Simulation summary

DFT (LDA) run on ZrSnS4 in P2/m, #10 finished: conventional cell volume = 129.1 Å³, number of formula units Z = 1
DFT (PBEsol) run on HfRh4Cu2Si in P4/mmm, #123 finished: conventional cell volume = 107.5 Å³, number of formula units Z = 1, volume per atom = 13.43 Å³
SCAN+rVV10 run on TaMoRhPt in Pmmm, #47 finished: conventional cell volume = 59.69 Å³, number of formula units Z = 1
BEEF-vdW run on TiRuC in Pmn21, #31 finished: conventional cell volume = 72.23 Å³, number of formula units Z = 2